DFT results

With r2SCAN, harmonic, at constant volume, we obtain for tetragonal Zr₃Ge (P4₂/n) a constant-volume heat capacity at 298 K (r2SCAN, harmonic approximation) of 94.8 J/(mol K).

With PBEsol+DMFT, we obtain for cubic WPd₃ (Pm3̄m) a Sommerfeld coefficient of 19.952 mJ/(mol K²).

Calculations on MgPt2Ge (Cmcm) with r²SCAN yield a distance to the convex hull of 48 meV/atom, a cohesive energy per atom of 4.90 eV atom⁻¹, an electronic DOS g(EF) of 0.23 per eV per atom, a band-structure Sommerfeld coefficient γ_band of 2.16 mJ/(mol K²), a density ρ of 12.56 g/cm^3 and a spin-orbit-corrected formation energy per atom of -0.623 eV atom⁻¹.

Calculations on tetragonal Mg₃NbAu₄ (P4/mmm) (+2% equibiaxial strain in (001), other strain components zero) with PBEsol+DMFT yield a Sommerfeld coefficient of 9.392 mJ/(mol K²).

With r2SCAN+rVV10, we obtain for monoclinic RhSbSe₄ (C2/m) a vibrational entropy S_vib at T = 50 K of 20.4 J/(mol K), a vibrational entropy S_vib at T = 100 K of 67.8 J/(mol K), a vibrational entropy S_vib at T = 200 K of 148.8 J/(mol K), a vibrational entropy S_vib at T = 298 K of 203.4 J/(mol K), a vibrational entropy S_vib at T = 600 K of 304.8 J/(mol K) and a vibrational entropy S_vib at T = 1000 K of 381.0 J/(mol K).

With r²SCAN, we obtain for FeAl₆ with 2/4 of the Fe sublattice occupied by Co and 10/24 of the Al sublattice by Ga (remark: it fails the test of stability) a volumetric change from elements to compound of -8.99 %, a formation enthalpy of -0.0812 eV/atom and a reaction energy for formation from competing phases of 0.0869 eV/atom.

With r²SCAN, we obtain for MnGeOS (P4/nmm) a distance to the convex hull of 304 meV/atom, a cohesive energy per atom of 4.16 eV atom⁻¹, an electronic DOS g(EF) of 0.40 per eV per atom, a band-structure Sommerfeld coefficient γ_band of 3.72 mJ/(mol K²) and a density ρ of 4.45 g/cm^3.

With r²SCAN, we obtain for orthorhombic BaRh (Cmcm) a distance to the convex hull of 6 meV/atom, a cohesive energy per atom of 3.96 eV atom⁻¹, an electronic DOS g(EF) of 0.62 per eV per atom, a band-structure Sommerfeld coefficient γ_band of 2.92 mJ/(mol K²) and a density ρ of 6.55 g/cm^3.

Calculations on trigonal SrRu₂O₆ (P3̄1m) with PBEsol+DMFT yield a Sommerfeld coefficient of 9.594 mJ/(mol K²).

Calculations on orthorhombic GeSn₃O₈ (Pmmm) with r²SCAN yield a lowest optical phonon frequency at Γ (imaginary shown as negative) of 78.55 1/cm, an average linear thermal expansion coefficient at 300 K of 3.778 ppm/°C, a Grüneisen parameter at 300 K of 0.909, a Cp at 300 K of 219.4 J/(mol K) and an entropy at 298.15 K of 205.9 J/(mol K).

Calculations on tetragonal YMn₂Ga₂C (P4/mmm) (under uniaxial strain of -1% in the [100] direction) with PBEsol+DMFT yield a Sommerfeld coefficient of 49.818 mJ/(mol K²).

Calculations on Cr3Si-type V₃Pt with r²SCAN yield a vibrational entropy S_vib at T = 50 K of 7.2 J/(mol K), a vibrational entropy S_vib at T = 100 K of 31.6 J/(mol K), a vibrational entropy S_vib at T = 200 K of 80.8 J/(mol K), a vibrational entropy S_vib at T = 298 K of 116.0 J/(mol K), a vibrational entropy S_vib at T = 600 K of 182.8 J/(mol K) and a vibrational entropy S_vib at T = 1000 K of 233.2 J/(mol K).

Calculations on cubic V₆IrAl (Pm3̄) with PBEsol+DMFT yield a Sommerfeld coefficient of 24.368 mJ/(mol K²).

Calculations on tetragonal VPd₅P (P4/mmm) with r²SCAN yield a distance to the convex hull of 0.0 meV/atom, a cohesive energy per atom of 4.52 eV atom⁻¹, an electronic DOS g(EF) of 0.44 per eV per atom, a band-structure Sommerfeld coefficient γ_band of 7.28 mJ/(mol K²) and a density ρ of 9.81 g/cm^3.

With PBEsol+DMFT, we obtain for rhombohedral LaCuO₃ (R3̄c) (under uniaxial strain of -1% in the [112̄0] direction) a Sommerfeld coefficient of 3.650 mJ/(mol K²).

With PBEsol+DMFT, we obtain for NbFeIrNi (Pmmm) (-4.5% biaxial strain in the (001) plane, other dimensions held) a Sommerfeld coefficient of 13.476 mJ/(mol K²).

With r2SCAN+rVV10, we obtain for monoclinic tin sesquisulfide (Sn₂S₃) (P2₁/m) a vibrational entropy S_vib at T = 50 K of 24.5 J/(mol K), a vibrational entropy S_vib at T = 100 K of 63.0 J/(mol K), a vibrational entropy S_vib at T = 200 K of 127.0 J/(mol K), a vibrational entropy S_vib at T = 298 K of 171.5 J/(mol K), a vibrational entropy S_vib at T = 600 K of 255.5 J/(mol K) and a vibrational entropy S_vib at T = 1000 K of 318.5 J/(mol K).

Calculations on cubic Ti₃MnFe₂N (Fd3̄m) (double counting: fixed, bands: pbesol, kelvin: 600) with PBEsol+DMFT at 600 K with a fixed double counting yield a magnetic-ion share of the DMFT DOS at the gap edge where that share is smaller (0 if gapless or if a wide band sets the gap) of 0.00 % and an electronic heat capacity coefficient by DMFT of 50.4 mJ/(mol K²).

Calculations on monoclinic IrAu₅Zn₆ (C2/m) with r²SCAN yield a distance to the convex hull of 23 meV/atom, a cohesive energy per atom of 2.97 eV atom⁻¹, an electronic DOS g(EF) of 0.27 per eV per atom, a band-structure Sommerfeld coefficient γ_band of 7.6 mJ/(mol K²), a density ρ of 14.21 g/cm^3 and a spin-orbit-corrected formation energy per atom of -0.218 eV atom⁻¹.

With PBEsol+DMFT, we obtain for tetragonal V₅Te₄ (I4/m) ([001], [110] shear strain component = +2.25%) a Sommerfeld coefficient of 32.265 mJ/(mol K²).

With r²SCAN, we obtain for tetragonal ScFeRh₄Ga₂ (P4/mmm) a distance to the convex hull of 0.0 meV/atom, a cohesive energy per atom of 5.31 eV atom⁻¹, an electronic DOS g(EF) of 0.20 per eV per atom, a band-structure Sommerfeld coefficient γ_band of 3.84 mJ/(mol K²) and a density ρ of 9.62 g/cm^3.

Calculations on rhombohedral Ag₅NiSn₂ (R3m) with PBEsol+DMFT yield a Sommerfeld coefficient of 8.000 mJ/(mol K²).

Calculations on L12 VRh₃ (uniaxial [111] strain of +1.5%, laterally clamped) with PBEsol+DMFT yield a Sommerfeld coefficient of 6.628 mJ/(mol K²).

With PBEsol+DMFT, we obtain for tetragonal SmFe₂C₂ (I4/mmm) a Sommerfeld coefficient of 6.920 mJ/(mol K²).